Crystal & Symmetry & Functional & Result \\
\hline
Cd$_{4}$MgS$_{2}$Te$_{3}$ & R3m, #160 & DFT-HSE06 & unit cell volume (hexagonal axes) 922.8 Å³; number of formula units Z 3; volume per atom 30.76 Å³ \\
Sn$_{3}$C$_{2}$Ge & P6$_{3}$mc, #186 & PET-OMat-S (machine-learned potential) & unit cell volume 243.3 Å³; number of formula units Z 2 \\